Simulation summary

Cu3MgCo4O12 [Im-3] by r2SCAN+U → imaginary part of the interband dielectric function at 3 eV 8.6, imaginary part of the interband dielectric function at 5 eV 5.7
BaSrAu [P3m1] by r2SCAN+rVV10 → imaginary part of the interband dielectric function at 3 eV 1.6, imaginary part of the interband dielectric function at 5 eV 3.4
CaAu5Ge2 [Immm] by r²SCAN → imaginary part of the interband dielectric function at 0.5 eV 48, imaginary part of the interband dielectric function at 0.75 eV 40, imaginary part of the interband dielectric function at 1 eV 39, imaginary part of the interband dielectric function at 1.25 eV 26, imaginary part of the interband dielectric function at 1.5 eV 20, imaginary part of the interband dielectric function at 2 eV 19
Mg2Ni3P [R-3m] by r²SCAN → imaginary part of the interband dielectric function at 3 eV 11, imaginary part of the interband dielectric function at 5 eV 6.6
orthorhombic InCu<sub>2</sub>Ca [Pmma] by r²SCAN → imaginary part of the interband dielectric function at 3 eV 7.9, imaginary part of the interband dielectric function at 5 eV 4.7
MgTiCo4 [F-43m] by r²SCAN → imaginary part of the interband dielectric function at 0.5 eV 81, imaginary part of the interband dielectric function at 0.75 eV 78, imaginary part of the interband dielectric function at 1 eV 43, imaginary part of the interband dielectric function at 1.25 eV 48, imaginary part of the interband dielectric function at 1.5 eV 32, imaginary part of the interband dielectric function at 2 eV 21
tetragonal Sn<sub>2</sub>AuAgSr [I-4m2] by r²SCAN → imaginary part of the interband dielectric function at 0.5 eV 20, imaginary part of the interband dielectric function at 0.75 eV 17, imaginary part of the interband dielectric function at 1 eV 10, imaginary part of the interband dielectric function at 1.25 eV 9.3, imaginary part of the interband dielectric function at 1.5 eV 7.7, imaginary part of the interband dielectric function at 2 eV 12
orthorhombic RuZr<sub>2</sub> [Cmcm] by r²SCAN → imaginary part of the interband dielectric function at 3 eV 19, imaginary part of the interband dielectric function at 5 eV 12
tetragonal AgCuSc [P4/mmm] by r²SCAN → imaginary part of the interband dielectric function at 0.5 eV 15, imaginary part of the interband dielectric function at 0.75 eV 12, imaginary part of the interband dielectric function at 1 eV 16, imaginary part of the interband dielectric function at 1.25 eV 21, imaginary part of the interband dielectric function at 1.5 eV 15, imaginary part of the interband dielectric function at 2 eV 16
monoclinic Al<sub>2</sub>Zn<sub>6</sub>Ag [C2/m] by r²SCAN → imaginary part of the interband dielectric function at 3 eV 19, imaginary part of the interband dielectric function at 5 eV 3.0
orthorhombic AgPd<sub>3</sub>Mg<sub>2</sub> [Cmmm] by r²SCAN → imaginary part of the interband dielectric function at 0.5 eV 36, imaginary part of the interband dielectric function at 0.75 eV 21, imaginary part of the interband dielectric function at 1 eV 18, imaginary part of the interband dielectric function at 1.25 eV 18, imaginary part of the interband dielectric function at 1.5 eV 17, imaginary part of the interband dielectric function at 2 eV 13
orthorhombic GaPd<sub>4</sub> [Fdd2] by r²SCAN → imaginary part of the interband dielectric function at 0.5 eV 86, imaginary part of the interband dielectric function at 0.75 eV 57, imaginary part of the interband dielectric function at 1 eV 41, imaginary part of the interband dielectric function at 1.25 eV 33, imaginary part of the interband dielectric function at 1.5 eV 28, imaginary part of the interband dielectric function at 2 eV 21
cubic Rh<sub>7</sub>Hf<sub>4</sub>Si<sub>6</sub> [Im-3m] by r²SCAN → imaginary part of the interband dielectric function at 0.5 eV 0.61, imaginary part of the interband dielectric function at 0.75 eV 2.7, imaginary part of the interband dielectric function at 1 eV 19, imaginary part of the interband dielectric function at 1.25 eV 20, imaginary part of the interband dielectric function at 1.5 eV 19, imaginary part of the interband dielectric function at 2 eV 32
MgPd2Al [P4/mmm] by r²SCAN → imaginary part of the interband dielectric function at 0.5 eV 50, imaginary part of the interband dielectric function at 0.75 eV 35, imaginary part of the interband dielectric function at 1 eV 13, imaginary part of the interband dielectric function at 1.25 eV 5.9, imaginary part of the interband dielectric function at 1.5 eV 3.6, imaginary part of the interband dielectric function at 2 eV 3.7
SrFe3Si2 [P63/mmc] by r²SCAN → imaginary part of the interband dielectric function at 0.5 eV 41, imaginary part of the interband dielectric function at 0.75 eV 20, imaginary part of the interband dielectric function at 1 eV 17, imaginary part of the interband dielectric function at 1.25 eV 18, imaginary part of the interband dielectric function at 1.5 eV 19, imaginary part of the interband dielectric function at 2 eV 10
tetragonal RhNiFeMo [I-4m2] by r²SCAN → imaginary part of the interband dielectric function at 3 eV 34, imaginary part of the interband dielectric function at 5 eV 8.6
cubic AlFe<sub>4</sub>Ti [F-43m] by r²SCAN → imaginary part of the interband dielectric function at 3 eV 16, imaginary part of the interband dielectric function at 5 eV 8.6
Sc₂RhPt [P4/mmm] by r²SCAN → imaginary part of the interband dielectric function at 0.5 eV 62, imaginary part of the interband dielectric function at 0.75 eV 43, imaginary part of the interband dielectric function at 1 eV 24, imaginary part of the interband dielectric function at 1.25 eV 13, imaginary part of the interband dielectric function at 1.5 eV 11, imaginary part of the interband dielectric function at 2 eV 7.9
hexagonal Zn<sub>3</sub>RbF<sub>9</sub> [P6/mmm] by r²SCAN → imaginary part of the interband dielectric function at 0.5 eV 11, imaginary part of the interband dielectric function at 0.75 eV 2.6, imaginary part of the interband dielectric function at 1 eV 2.9, imaginary part of the interband dielectric function at 1.25 eV 1.5, imaginary part of the interband dielectric function at 1.5 eV 0.27, imaginary part of the interband dielectric function at 2 eV 1.4
tetragonal Zn<sub>4</sub>Pt<sub>2</sub>Sc [P4<sub>2</sub>/mnm] by r²SCAN → imaginary part of the interband dielectric function at 3 eV 13, imaginary part of the interband dielectric function at 5 eV 6.3
monoclinic Sb<sub>2</sub>AsP [Pm] by r2SCAN+rVV10 → imaginary part of the interband dielectric function at 3 eV 22, imaginary part of the interband dielectric function at 5 eV 6.5
monoclinic Ga<sub>2</sub>PdRh [C2/m] by r²SCAN → imaginary part of the interband dielectric function at 0.5 eV 68, imaginary part of the interband dielectric function at 0.75 eV 32, imaginary part of the interband dielectric function at 1 eV 21, imaginary part of the interband dielectric function at 1.25 eV 18, imaginary part of the interband dielectric function at 1.5 eV 20, imaginary part of the interband dielectric function at 2 eV 18
LaMg3Ni [P21/m] by r²SCAN → imaginary part of the interband dielectric function at 3 eV 11, imaginary part of the interband dielectric function at 5 eV 3.6
LaZn2Sb2 [Cmcm] by r²SCAN → imaginary part of the interband dielectric function at 3 eV 19, imaginary part of the interband dielectric function at 5 eV 6.9
tetragonal AuCaSr [I4mm] by r²SCAN → imaginary part of the interband dielectric function at 3 eV 3.2, imaginary part of the interband dielectric function at 5 eV 3.9
rhombohedral ZnRh<sub>4</sub>Fe<sub>3</sub> [R-3m] by r²SCAN → imaginary part of the interband dielectric function at 3 eV 21, imaginary part of the interband dielectric function at 5 eV 6.1
orthorhombic Ag<sub>2</sub>Sr<sub>3</sub>O<sub>5</sub> [Immm] by r²SCAN → imaginary part of the interband dielectric function at 3 eV 1.5, imaginary part of the interband dielectric function at 5 eV 2.3
Ti6In2C [Fm-3m] by r²SCAN → imaginary part of the interband dielectric function at 0.5 eV 50, imaginary part of the interband dielectric function at 0.75 eV 38, imaginary part of the interband dielectric function at 1 eV 23, imaginary part of the interband dielectric function at 1.25 eV 22, imaginary part of the interband dielectric function at 1.5 eV 27, imaginary part of the interband dielectric function at 2 eV 25
Hf2PN [P63/mmc] by r²SCAN → imaginary part of the interband dielectric function at 3 eV 16, imaginary part of the interband dielectric function at 5 eV 7.1
NbNiAuAl [P4mm] by r²SCAN → imaginary part of the interband dielectric function at 3 eV 16, imaginary part of the interband dielectric function at 5 eV 11
tetragonal Al<sub>3</sub>Zn<sub>4</sub>AuY<sub>2</sub> [P-4m2] by r²SCAN → imaginary part of the interband dielectric function at 0.5 eV 57, imaginary part of the interband dielectric function at 0.75 eV 35, imaginary part of the interband dielectric function at 1 eV 24, imaginary part of the interband dielectric function at 1.25 eV 22, imaginary part of the interband dielectric function at 1.5 eV 20, imaginary part of the interband dielectric function at 2 eV 16
hexagonal PtSrTe [P6<sub>3</sub>/mmc] by r2SCAN+rVV10 → imaginary part of the interband dielectric function at 0.5 eV 8.5, imaginary part of the interband dielectric function at 0.75 eV 9.9, imaginary part of the interband dielectric function at 1 eV 9.5, imaginary part of the interband dielectric function at 1.25 eV 6.5, imaginary part of the interband dielectric function at 1.5 eV 5.3, imaginary part of the interband dielectric function at 2 eV 16